Simulation summary

Compound & Space group & Case & Functional & Remark & Result \\
\hline
a-SiBO$_x$ (Si:B = 75:25) & - & - & r2SCAN+rVV10 & a learned potential made the glass; the cells have voids & longitudinal speed of sound 5.34 km/s; S-wave velocity 3.17 km/s \\
La$_2$CoCuAu & Cmcm & - & r²SCAN & - & 5d-projected local density of states at the Fermi level per eV per lanthanum atom 1.03; 4f-projected local density of states at the Fermi level per eV per lanthanum atom 0.098; 3d-projected local density of states at the Fermi level per eV per cobalt atom 0.82; 3d-projected local density of states at the Fermi level per eV per copper atom 0.085; 5d-projected local density of states at the Fermi level per eV per gold atom 0.060 \\
CsK$_2$ScP$_2$O$_8$ & P$\bar{3}$m1 & +2.4% uniaxial strain along [11-20] & PET-OMAD-S (machine-learned potential) & - & energy difference ΔE with respect to the unstrained lattice 3.476 meV per atom; σ (uniaxial, tension positive) 3.130 GPa \\
Tl$_4$Nd$_3$BiS$_8$ & R$\bar{3}$m & - & r2SCAN+rVV10 & - & valence-band hole effective mass within the ab plane 0.51 mₑ; hole effective mass along c 0.26 mₑ \\
Cr5Se8 & C2/m & - & r2SCAN+rVV10 & - & maximum atomic magnetic moment μ$_{max}$ 2.88 μB; magnetic polarization J 0.56 T; Fermi-level spin polarization magnitude 96 %; ferromagnetic stabilization energy relative to the lowest competing magnetic order 13 meV per magnetic atom \\
C$_5$H$_5$BBrF$_4$N & C2/c & - & r2SCAN+rVV10 & - & distance to the convex hull 174 meV per atom; cohesive energy 4.88 eV atom⁻¹; ρ 2.08 g/cm^3 \\
BaSrAuIn & Amm2 & - & r²SCAN & - & CIELAB lightness L* 75; color coordinate a* 2; b* coordinate in CIELAB colour space 12; CIELAB chroma C* 12 \\
CaC$_2$O$_2$N$_2$ & R3c & electrons in the conduction band & r2SCAN + spin-orbit coupling & - & peak relaxation-time-normalized power factor at room temperature 17 ×10¹⁰ W/(m K² s); peak relaxation-time-normalized power factor at 600 K 17 ×10¹⁰ W/(m K² s); peak relaxation-time-normalized power factor at 900 K 19 ×10¹⁰ W/(m K² s) \\